First-principles data

compound	space group	theory	result
ZrRuSb	F-43m	r2SCAN	Fermi velocity 3.27 10⁵ m/s
Y₅Ru₃	P6₃/mcm	r2SCAN	current spin polarization P (majority minus minority) -12 %; minimum directional plasma frequency 2.18 eV; ħω_p (largest principal component) 3.47 eV; ρλ 23.9 10⁻¹⁶ Ω m²; (ρλ)_min (best transport axis) 14.5 10⁻¹⁶ Ω m²; resistivity times electron mean free path along the axis where the product is largest 35.3 10⁻¹⁶ Ω m²